We ran BEEF-vdW on Nb3Se2 in R-3m and found that its unit cell volume (hexagonal axes) is 285.6 Å³ and its number of formula units Z is 3.

When La2Te3 (dilanthanum tritelluride) in P4_2/nmc is calculated with r2SCAN+rVV10, the unit cell volume (Z = 2) is 357.1 Å³.

We ran DFT-PBEsol on BaCaZnAs2 in Cmc21 and found that its unit cell volume is 515.7 Å³ and its number of formula units Z is 4.

When Sn7Ge in P-43m is calculated with GFN1-xTB (tight binding), the unit cell volume (8 atoms) is 261.2 Å³.